Simulation summary

tetragonal ordered AlP0.5As0.5 in P-4m2, No. 115 by r²SCAN+D3(BJ) => unit cell volume 85.83 Å³, number of atoms in the cell 4, volume per atom 21.46 Å³
triclinic Ba3Sr3Cr5O15 in P1, No. 1 by PBE+U => unit-cell volume 381.7 Å³, number of formula units Z 1
hexagonal GaTe in P63/mmc by LDA => volume of the unit cell (Z = 4) 234.7 Å³, volume per atom 29.34 Å³
rutile nickel fluoride in P4_2/mnm, No. 136 by PBE+U => unit cell volume (6 atoms) 68.00 Å³
otavite (cadmium carbonate) in R-3c, No. 167 by r²SCAN => unit-cell volume (hexagonal axes, 30 atoms) 345.0 Å³, volume per atom 11.50 Å³
cubic perovskite lead metastannate by GGA-PBEsol => conventional cell volume 67.67 Å³, number of atoms in the cell 5, volume per atom 13.53 Å³
gray selenium (Se) by PBE+D3(BJ) => volume of the unit cell (3 atoms) 73.29 Å³
trigonal K3Zn2PdF9 in P-3m1, No. 164 by r²SCAN => unit cell volume (15 atoms) 210.3 Å³
rhombohedral ordered InP0.25Sb0.75 in R3m, No. 160 by LDA => cell volume (hexagonal axes, 24 atoms) 754.7 Å³, volume per atom 31.45 Å³
tetragonal AlBAs2 in P-4m2, No. 115 by GGA-PBE => volume of the conventional unit cell (4 atoms) 74.19 Å³
RuCo3CuAl3 in P4mm by GGA-PBEsol => conventional cell volume 96.71 Å³, number of atoms in the cell 8
Sr4O2(SO4)S in P1 by r²SCAN => unit cell volume 1259 Å³, number of formula units Z 6